Calculated properties

- Mg₂Ga₂(CN₂)₅ (#15): r²SCANh unit cell volume 845.1 Å³, number of atoms in the cell 76
- Na₂S₂O₇ (#1): PBEsol unit cell volume (11 atoms) 177.1 Å³, volume per atom 16.10 Å³
- PtNb₂Te₆ (platinum niobium telluride) (#12): r²SCAN+rVV10 unit cell volume (Z = 2) 491.7 Å³
- MnAuF₆ (manganese gold fluoride) (#148): LDA unit cell volume (hexagonal axes, 24 atoms) 271.0 Å³, volume per atom 11.29 Å³
- intermetallic BaGaAl (#187): r²SCAN unit cell volume 90.03 Å³, number of atoms in the cell 3
- Ti2WCo3Al2Ge (Pm): PET-OMat-S (machine-learned potential) unit cell volume (9 atoms) 124.5 Å³, volume per atom 13.84 Å³
- HfW₂Ti₅C₈ (hafnium tungsten titanium carbide) (#12): PET-OMat-S (machine-learned potential) unit cell volume (32 atoms) 337.1 Å³
- Sc2Ni2Zn (Immm): PBEsol unit cell volume (Z = 2) 153.5 Å³
- CdLa₂SiO₆ (#148): r²SCAN unit cell volume (hexagonal axes) 369.8 Å³, number of formula units Z 3, volume per atom 12.33 Å³
- intermetallic MgSn₃ (#194): PBEsol unit cell volume (Z = 2) 202.6 Å³, volume per atom 25.33 Å³
- SiGe₉ (#8): PET-OMAD-S (machine-learned potential) unit cell volume 449.1 Å³, number of formula units Z 2
- intermetallic Mo₃Ru₃Ga₂ (#160): HSE06 unit cell volume (hexagonal axes, Z = 3) 341.9 Å³
- MnZn₃S₂Te₂ (#166): r²SCAN unit cell volume (hexagonal axes, Z = 3) 482.6 Å³
- YScTi (I4mm): MS-PBEl unit cell volume (6 atoms) 150.4 Å³
- In2AlBi3 (P3m1): MACE-MPA-0 (machine-learned potential) unit cell volume 223.5 Å³, number of atoms in the cell 6
- ScGeSbTe4 (Cmme): MACE-MPA-0 (machine-learned potential) unit cell volume (Z = 4) 857.8 Å³
- Cd₂SnSe₃S (#8): HSE06 unit cell volume 414.3 Å³, number of atoms in the cell 14
- Mo₂VSe₂Te₄ (#156): r²SCAN+rVV10 unit cell volume 223.3 Å³, number of atoms in the cell 9
- SiC (P3m1): BEEF-vdW unit cell volume 104.5 Å³, number of atoms in the cell 10, volume per atom 10.45 Å³
- intermetallic MgLa₂Y (#119): PBEsol unit cell volume 244.1 Å³, number of atoms in the cell 8, volume per atom 30.51 Å³
- MoSi2-type AlAu₂: revPBE unit cell volume 102.9 Å³, number of atoms in the cell 6
- Zn₂Ti₃O₈ (zinc titanium oxide) (#166): rigid-ion Morse (force field) unit cell volume (hexagonal axes, 39 atoms) 442.9 Å³
- In₂Al₃PAs₄ (#44): PET-OMAD-S+D3(BJ) (machine-learned potential) unit cell volume 472.7 Å³, number of formula units Z 2
- Ca₂P (calcium phosphide) (#141): PBEsol unit cell volume 390.0 Å³, number of formula units Z 4